[Boltzmann equation in r2SCAN] tribarium silicate in I4/mcm: off-diagonal share of the lattice thermal conductivity at 300 K from r2SCAN Boltzmann transport = 28.11 %, anisotropy factor κ_lat(max)/κ_lat(min) at T = 300 K from the BTE with the r2SCAN meta-GGA = 1.11, smallest principal value of the lattice thermal conductivity tensor at 300 K calculated with the r²SCAN functional = 1.32 W/m·K, mean relative phonon linewidth at 300 K (BTE, r2SCAN) = 6.18 %, mean κ_lat at T = 300 K obtained by solving the phonon Boltzmann equation with r2SCAN force constants = 1.42 W/m·K
[Boltzmann equation in r2SCAN] Cu₄MnSe₄ in I4̄2m: off-diagonal share of the lattice thermal conductivity at 300 K from r2SCAN Boltzmann transport = 3.14 %, mean relative phonon linewidth at 300 K (BTE, r2SCAN) = 3.20 %
[Boltzmann equation in r2SCAN+rVV10] ordered AlSb₀.₂₅As₀.₇₅ in P4̄3m: off-diagonal share of the lattice thermal conductivity at 300 K from r2SCAN Boltzmann transport = 0.00 %, anisotropy factor κ_lat(max)/κ_lat(min) at T = 300 K from the BTE with the r2SCAN meta-GGA = 1.00, 300 K lattice thermal conductivity (LTC) in the lowest-κ direction from r2SCAN Boltzmann transport calculations = 52.79 W/m·K, mean relative phonon linewidth at 300 K (BTE, r2SCAN) = 0.20 %, average lattice thermal conductivity at 300 K (r2SCAN+rVV10) = 52.8 W/m·K
[Boltzmann equation in r2SCAN] Zn₃InAlO₆ in R3m: off-diagonal share of the lattice thermal conductivity at 300 K from r2SCAN Boltzmann transport = 0.89 %, anisotropy factor κ_lat(max)/κ_lat(min) at T = 300 K from the BTE with the r2SCAN meta-GGA = 2.04, 300 K lattice thermal conductivity (LTC) in the lowest-κ direction from r2SCAN Boltzmann transport calculations = 15.01 W/m·K, mean relative phonon linewidth at 300 K (BTE, r2SCAN) = 1.02 %, mean κ_lat at T = 300 K obtained by solving the phonon Boltzmann equation with r2SCAN force constants = 25.37 W/m·K
[Boltzmann equation in r2SCAN+rVV10] CsYZnTe₃ in Cmcm: off-diagonal share of the lattice thermal conductivity at 300 K from r2SCAN Boltzmann transport = 7.65 %, anisotropy factor κ_lat(max)/κ_lat(min) at T = 300 K from the BTE with the r2SCAN meta-GGA = 3.54, 300 K lattice thermal conductivity (LTC) in the lowest-κ direction from r2SCAN Boltzmann transport calculations = 0.55 W/m·K, mean relative phonon linewidth at 300 K (BTE, r2SCAN) = 2.23 %, mean κ_lat at T = 300 K obtained by solving the phonon Boltzmann equation with r2SCAN force constants = 1.24 W/m·K